At the HSE level, V<sub>2</sub>CuRuNi<sub>2</sub>Ga<sub>2</sub> in C222 shows a volume of the unit cell (Z = 2) of 199.7 Å³. According to PET-OMAD-S (machine-learned potential), LaAu3As2 in P-1 has a volume of the unit cell (12 atoms) of 251.3 Å³ and a volume per atom of 20.94 Å³. At the r²SCAN+U level, FeTiF<sub>6</sub> in P-1 shows a volume of the unit cell of 107.6 Å³ and a number of atoms in the cell of 8. At the r²SCAN+rVV10 level, Sc(AsF6)F2 in P21/c shows a volume of the unit cell of 561.6 Å³, a number of formula units Z of 4 and a volume per atom of 14.04 Å³.